* Co2NiSi3P6 in C2, -1.2% (010) biaxial strain: PBEsol+DMFT electronic specific heat coefficient 16.26 mJ/(mol K²)
* RuCo4Ni3 in Pmm2, (110) surface, 4.1 Å film: PBEsol+DMFT electronic specific heat coefficient 173.52 mJ/(mol K²)
* Sr2RhFeSi2 in P-4m2: PBEsol+DMFT electronic specific heat coefficient 15.384 mJ/(mol K²)
* La2NiGa10 in I4/mmm, +3% biaxial strain in the (100) plane: PBEsol+DMFT (remark: doubtful: the k-mesh, or the interpolation on it, may be too coarse) electronic specific heat coefficient 7.84 mJ/(mol K²)
* MgTaCo2 in Fm-3m: PBEsol+DMFT electronic specific heat coefficient 17.052 mJ/(mol K²)
* RuCo3Ni3 in I4mm: PBEsol+DMFT electronic specific heat coefficient 114.17 mJ/(mol K²)
* Co4Hf3V in Im-3m: PBEsol+DMFT electronic specific heat coefficient 81.84 mJ/(mol K²)
* Cr6AgSe8 in R-3: PBEsol+DMFT electronic specific heat coefficient 43.39 mJ/(mol K²)